First-principles data

formula	space group	theory	result
Hf-Ti-Ru compound HfTiRu	Amm2	r2SCAN	energy above hull 48 meV/atom; cohesive energy 6.31 eV/atom; states at Fermi level 0.70 per eV per atom; unenhanced Sommerfeld coefficient 4.92 mJ/(mol K²); density 10.75 g/cm³; formation energy with spin-orbit coupling -0.538 eV/atom
YZr2Zn	Immm	r2SCAN	energy above hull 67 meV/atom; cohesive energy 4.37 eV/atom; states at Fermi level 0.72 per eV per atom; unenhanced Sommerfeld coefficient 6.76 mJ/(mol K²); density 6.07 g/cm³
Ag-Ga-Al compound AgGa$_{3}$Al$_{12}$	P4/mmm	r2SCAN	energy above hull 129 meV/atom; cohesive energy 3.28 eV/atom; states at Fermi level 0.36 per eV per atom; unenhanced Sommerfeld coefficient 13.6 mJ/(mol K²); density 3.98 g/cm³
gold indium germanide Au$_{3}$In$_{2}$Ge	Cmc2$_{1}$	r2SCAN	energy above hull 94 meV/atom; cohesive energy 3.25 eV/atom; states at Fermi level 0.37 per eV per atom; unenhanced Sommerfeld coefficient 5.22 mJ/(mol K²); density 11.76 g/cm³; formation energy with spin-orbit coupling -0.095 eV/atom
Hf2Ni9Zn	P4/mmm	r2SCAN	energy above hull 18 meV/atom; cohesive energy 5.03 eV/atom; states at Fermi level 0.42 per eV per atom; unenhanced Sommerfeld coefficient 11.8 mJ/(mol K²); density 10.9 g/cm³; formation energy with spin-orbit coupling -0.363 eV/atom
Mo-Cr-Rh compound MoCr$_{2}$Rh$_{5}$	I4/mmm	r2SCAN	energy above hull 100 meV/atom; cohesive energy 5.08 eV/atom; states at Fermi level 0.89 per eV per atom; unenhanced Sommerfeld coefficient 16.80 mJ/(mol K²); density 10.76 g/cm³
Y-Ag-In compound Y$_{3}$AgIn$_{2}$	P4/mmm	r2SCAN	energy above hull 18 meV/atom; cohesive energy 3.86 eV/atom; states at Fermi level 0.59 per eV per atom; unenhanced Sommerfeld coefficient 8.34 mJ/(mol K²); density 6.51 g/cm³
hafnium manganese germanide Hf$_{2}$MnGe$_{2}$	C2/m	r2SCAN	energy above hull 69 meV/atom; cohesive energy 5.33 eV/atom; states at Fermi level 0.33 per eV per atom; unenhanced Sommerfeld coefficient 3.90 mJ/(mol K²); density 10.76 g/cm³; formation energy with spin-orbit coupling -0.587 eV/atom